phonons alone in r2SCAN, at 300 K gives Lu3AlN (Pm-3m, cubic) a mean free path of electrons at 300 K in r2SCAN of 8.9 nm.
r2SCAN predicts that Sr2VH2O2 (I4/mmm, tetragonal) has a largest atomic moment of 1.89 μB, a magnetisation of 0.00 T, a size of the spin polarisation at Fermi level of 0.0 % and a lead of parallel spins over the best other order of -148 meV per magnetic atom.
r2SCAN gives Sr2SiO4 (P21/m, monoclinic) (non-spin-polarized) a volume of 14.8 Å³/atom.
r2SCAN predicts that antiperovskite Ho3AlC (remark: 4f moments left out) has a net moment of 0.00 μB/atom.
r2SCAN predicts that LiTc3Pt2 (P-6m2, hexagonal) has a net moment of 0.00 μB/atom.
PBE predicts that Zr2CuAl (Fm-3m, cubic) has a density of 6.11 g/cm³, an energy above competing phases of 83 meV/atom, a cohesive energy of 5.10 eV/atom and a states at Fermi level of 0.27 per eV per atom.
r2SCAN predicts that BaMnO2 (Cmcm, orthorhombic) has a volume of 15.7 Å³/atom.
r2SCAN+rVV10 gives NaZn2GaSe4 (R-3m, rhombohedral) a net moment of 0.00 μB/atom.
r2SCAN predicts that Ba4MnOS4 (P4/nmm, tetragonal) has a largest atomic moment of 4.19 μB, a magnetisation of 0.00 T and a lead of parallel spins over the best other order of -25 meV per magnetic atom.
PBEsol gives LaYCd2In2 (P3m1) a phonon-limited resistivity at 300 K along the best direction of 21.17 μΩ cm, a ratio of the highest to the lowest resistivity by direction of 3.33, a phonon-limited resistivity at 77 K by Ziman's formula of 5.46 μΩ cm, a rise of the phonon-limited resistivity with temperature at 300 K of 0.35 % per K, a Drude lifetime of the electrons at 300 K of 43.7 fs and a plasma energy in PBEsol of 2.01 eV.
PBE+D3(BJ) gives CaCl2 (R-3m) (remark: doubtful) a hole mass (harmonic mean over directions) of 1.162 m_e.
PBEsol gives 3C-Ag (shear strain of +4.5% between the [110] and [001] directions) (remark: doubtful) an energy relative to the unstrained cell of 3.457 meV/atom.